DFT results

With r2SCAN+U, we obtain for Dy₂CoS₂O₁₄Te₂ [P1̄, no. 2] (calculated at 300 K) a median v_g of heat-carrying phonons of 2.3 km s⁻¹.

With DFT (r2SCAN), we obtain for Ga₂Ag₆Y [P4/mmm, no. 123] a shortest Ga–Ga distance of 2.39 Å, a minimum silver–gallium bond distance d_min of 2.61 Å, a shortest Ag–Ag distance of 2.90 Å and a minimum yttrium–gallium bond distance d_min of 3.19 Å.

Calculations on In4GaAs4Sb [R3m] with DFT-PBEsol yield a lowest optical phonon frequency at Γ (imaginary shown as negative) of 29.72 cm⁻¹.

Calculations on NbTaSe [P4mm, no. 99] with rVV10 (remark: without LO-TO splitting) yield a highest optical phonon frequency at Γ of 244 cm⁻¹.